Computed values

KAg₅Cl₈ (potassium silver chloride) (P1̄) / r2SCAN+rVV10 shifted to the HSE06 gap / 589 nm refractive index along an indicatrix axis inclined at 41° to b: 0.50 / refractive index at 16° from [001] at a wavelength of 589 nm: 1.34 / real part of the refractive index at 589 nm with the electric field 33° off the a axis: 1.84
Ca₂MnWN₄ (calcium manganese tungsten nitride) (Pmn2₁) / r2SCAN shifted to the HSE06 gap / refractive index n_a at 589 nm: 2.62 / refractive index n along [010] at λ = 589 nm: 2.45 / c-axis refractive index at 589 nm: 2.60
Tl₂Mn₂Cl₇ (thallium manganese chloride) (C2/m) / r2SCAN+U+rVV10 shifted to the HSE06 gap / real part of the refractive index at 589 nm with the electric field 39° off the a axis: 1.96 / 589 nm refractive index along an indicatrix axis inclined at 6° to b: 2.05 / refractive index at 21° from [001] at a wavelength of 589 nm: 2.36
TaO2 (I41/a) / r2SCAN shifted to the HSE06 gap / ordinary refractive index at 589 nm: 3.13 / c-axis refractive index at 589 nm: 3.49
TlSmGeBr₆ (P312) / r2SCAN+rVV10 shifted to the HSE06 gap / ordinary refractive index at 589 nm: 2.18 / c-axis refractive index at 589 nm: 2.14